First-principles data

Formula & Space group & Case & experiment & Method & Remark & Result \\
\hline
Al1 Au1 Nb1 & I4mm & - & - & hybrid DFT (HSE06) & - & electronic DOS in a window of about ±0.2 eV centered on the Fermi energy 0.443 states/eV per atom; average electron speed at the Fermi level 4.811 10⁵ m/s \\
chalcopyrite silver gallium ditelluride & - & - & thermal conductivity = 1 W/(m K) (chalcopyrite, 300 K) & DFT (r2SCAN) & - & lattice contribution to the thermal conductivity along a at 300 K (Boltzmann transport, r2SCAN functional) 1.69 W/m-K; phonon thermal conductivity along b at 300 K from r²SCAN Boltzmann transport calculations 1.69 W/m-K; lattice thermal conductivity κ$_{L}$ in the c direction at 300 K from the phonon BTE with the r2SCAN functional 1.73 W/m-K; Λ$_{50}$ at 300 K (phonon BTE, r2SCAN) 70.9 nm; average lattice thermal conductivity κ$_{L}$ at 300 K without isotope scattering (Boltzmann transport equation, r2SCAN) 1.71 W/m-K; four-phonon scattering rate of heat-carrying phonons normalized to their total rate at 300 K (Boltzmann equation, r2SCAN functional) 24.5 % \\
Fe1 O6 Pb1 Pu1 & P$\bar{3}$1c & - & - & hybrid DFT (HSE06) & - & calculated electronic band gap 2.1 eV \\
Ir4 Ni1 & R$\bar{3}$m & biaxial ε$_{∥}$ = -2%, (0001) plane & - & PET-OMat-S (machine-learned potential) & - & atomic volume 14 Å³ per atom \\
CsSrLaBr6 & P-31c & - & - & hybrid DFT (HSE06) & - & calculated minimum direct energy gap 5.90 eV; calculated band-gap energy (incl. SOC) 5.76 eV; calculated spin-orbit-corrected direct band-gap energy 5.80 eV \\
Ag2 La1 Mg1 & P6$_{3}$/mmc & (10$\bar{1}$0) surface, t$_{film}$ = 12.5 Å & - & hybrid DFT (HSE06) & doubtful: it includes the strain energy of another functional's geometry & surface energy 1.1 J m⁻² \\
C5H6LiN3O3 & P21/c & - & - & r2SCAN+rVV10 & - & Pugh's ratio B/G 1.89; longitudinal sound velocity 4.90 km s⁻¹; shear sound velocity 2.73 km s⁻¹; average acoustic velocity 3.04 km s⁻¹; T$_{Debye}$ 442 K; theoretical minimum κ$_{L}$ 1.4 W/m-K \\
Hg2 O6 Pb1 Te1 & R$\bar{3}$ & - & - & DFT (r2SCAN) & - & magnitude of the O quadrupole coupling constant 6.81 MHz; position of the highest-frequency peak in the oxygen NQR spectrum 1.86 MHz \\
Bi1 Cs1 Hg2 S4 & I222 & - & - & hybrid DFT (HSE06) & - & calculated minimum direct energy gap 2.14 eV; calculated band-gap energy (incl. SOC) 1.72 eV; calculated spin-orbit-corrected direct band-gap energy 1.77 eV \\
RbGaSbH & P3m1 & (11-20) surface, 10.9 Å film & - & DFT (LDA) & - & calculated minimum vertical band gap 1.638 eV \\
La4 Mo2 O11 & P4$_{2}$/n & - & - & r2SCAN+U & - & 5d-projected electron count per La site in the occupied bands 1.1; VBM-referenced center of mass of the occupied La 5d partial DOS -3.39 eV; 4f-projected electron count per La site in the occupied bands 0.2; VBM-referenced center of mass of the occupied La 4f partial DOS -2.37 eV; 4d-projected electron count per Mo site in the occupied bands 3.6; VBM-referenced center of mass of the occupied Mo 4d partial DOS -4.45 eV \\
Ni2In-type MnNiGe & - & - & - & DFT (r2SCAN) & - & small-sphere absorption in water over the 400–700 nm range 13 μm²/μm³; small-sphere absorption in water over the 700–1350 nm range 4.8 μm²/μm³ \\
Ag3 Ca6 Cu1 & P2$_{1}$/m & - & - & DFT (r2SCAN) & - & electric field gradient (EFG) V$_{zz}$ at copper nuclei -1.69 ×10²¹ V/m²; asymmetry parameter of the electric field gradient at Cu 0.91; magnitude of the Cu quadrupole coupling constant 9.00 MHz; position of the highest-frequency peak in the copper NQR spectrum 5.08 MHz \\
Ag2 O5 Si1 & P2 & - & - & DFT (r2SCAN) & - & mass density 4.51 g/cm3; E$_{hull}$ (compound itself excluded from the hull) 68 meV/atom; cohesive energy (E$_{coh}$) 4.22 eV/atom; Fermi-level density of states 0.14 per eV per atom \\
GaAlO2 & R-3m & +2.4% uniaxial strain along [1-100] & - & DFT-PBEsol & - & lowest zone-center optical phonon frequency (negative if imaginary) 103.4 cm-1 \\
I6 O18 Pr2 & P2$_{1}$/c & - & - & DFT (r2SCAN) & - & 5d-projected electron count per Pr site in the occupied bands 1.1; VBM-referenced center of mass of the occupied Pr 5d partial DOS -2.99 eV; 5p-projected electron count per I site in the occupied bands 2.2; VBM-referenced center of mass of the occupied I 5p partial DOS -4.90 eV; 2p-projected electron count per O site in the occupied bands 4.9; VBM-referenced center of mass of the occupied O 2p partial DOS -2.13 eV \\
Ca3Ag2Zn2Sb4 & P-3m1 & - & - & r2SCAN+rVV10 & - & 11 component of the elastic stiffness tensor in Voigt notation 112 GPa; 12 component of the elastic stiffness tensor in Voigt notation 51.2 GPa; 13 component of the elastic stiffness tensor in Voigt notation 25.9 GPa; 33 component of the elastic stiffness tensor in Voigt notation 67.1 GPa; 44 component of the elastic stiffness tensor in Voigt notation 20.1 GPa; 14 component of the elastic stiffness tensor in Voigt notation -2.4 GPa \\
Ag1 F4 K3 & I4/mmm & - & - & DFT (r2SCAN) & - & energy spacing of the two uppermost valence bands 0.05 eV \\
Fe5 Ni2 & R$\bar{3}$m & - & - & DFT (r2SCAN) & - & bulk modulus 181 GPa \\
Rh3Si4 & Pnma & neutral Rh vacancy, site 4c at 0.18 0.25 0.01, Rh-rich & - & DFT (r2SCAN) & - & E$_{form}$ 3.5 eV \\
N2 O1 Zr8 & C2/m & (010) surface, t$_{film}$ = 7.6 Å & - & hybrid DFT (HSE06) & - & WF 2.9 eV \\
Au1 Cu1 S4 & P2/c & - & - & DFT (r2SCAN) & - & bandgap pressure coefficient α$_{P}$ -45.3 meV/GPa; calculated band gap volume deformation potential 2.08 eV; calculated logarithmic volume derivative of the minimum direct bandgap 1.63 eV; inverse volume compressibility 45.9 GPa \\
Fe10 Sc1 Si2 & Immm & - & - & DFT (r2SCAN) & - & mean net atomic charge of Sc from Bader analysis 1.58 e; mean net atomic charge of Fe from Bader analysis -0.06 e; mean net atomic charge of Si from Bader analysis -0.52 e \\
Ti3Ag & P4/nmm & - & - & DFT (r2SCAN) & - & interband part of Im ε(ω) at a photon energy of 0.5 eV 67; interband part of Im ε(ω) at a photon energy of 0.75 eV 42; interband part of Im ε(ω) at a photon energy of 1 eV 39; interband part of Im ε(ω) at a photon energy of 1.25 eV 39; interband part of Im ε(ω) at a photon energy of 1.5 eV 33; interband part of Im ε(ω) at a photon energy of 2 eV 21 \\